DFT results

MgHg2Cd2Se5 (I-4m2) / r2SCAN+rVV10 and r2SCAN (remark: signs depend on the cell's orientation) / d15 coefficient: -14.7 pC/N / d31 coefficient: -6.5 pC/N
monoclinic ScAs₃O₉ (Cc, monoclinic) / DFT (r2SCAN) (remark: signs depend on the cell's orientation) / d11 coefficient: -0.2 pC/N / d12 coefficient: 2.1 pC/N / d13 coefficient: 0.5 pC/N / d15 coefficient: 0.1 pC/N / d24 coefficient: -6.3 pC/N / d26 coefficient: -0.3 pC/N
triclinic Sr₄Sn₄O₁₁ (P1, triclinic) / DFT (r2SCAN) (remark: signs depend on the cell's orientation) / d21 coefficient: 11.8 pC/N / d22 coefficient: 0.2 pC/N / d23 coefficient: 5.1 pC/N / d24 coefficient: 2.3 pC/N / d25 coefficient: -5.6 pC/N / d26 coefficient: -27.9 pC/N
monoclinic CsLaP₄O₁₂ (P2₁, monoclinic) / DFT (r2SCAN) (remark: signs depend on the cell's orientation) / d14 coefficient: -1.3 pC/N / d16 coefficient: -3.0 pC/N / d21 coefficient: -0.9 pC/N / d22 coefficient: -0.4 pC/N / d23 coefficient: 1.0 pC/N / d25 coefficient: 0.7 pC/N
Ba6Ni5O15 (R32) / PBEsol+U (remark: signs depend on the cell's orientation) / d11 coefficient: 2.4 pC/N / d14 coefficient: 1.3 pC/N
LiV2O5 (Pmn21) / r2SCAN+U and HSE06 (remark: signs depend on the cell's orientation) / d15 coefficient: -12.8 pC/N / d24 coefficient: -6.1 pC/N / d31 coefficient: 2.8 pC/N / d32 coefficient: -5.4 pC/N / d33 coefficient: -6.2 pC/N
alpha-anhydrous beryllium sulfate / DFT (r2SCAN) (remark: signs depend on the cell's orientation) / d14 coefficient: 0.7 pC/N / d15 coefficient: -0.1 pC/N / d31 coefficient: -0.6 pC/N / d36 coefficient: 5.8 pC/N
tetragonal Al₂GeSe (I-42d, tetragonal) / DFT (r2SCAN) (remark: signs depend on the cell's orientation) / d14 coefficient: 5.4 pC/N / d36 coefficient: 4.0 pC/N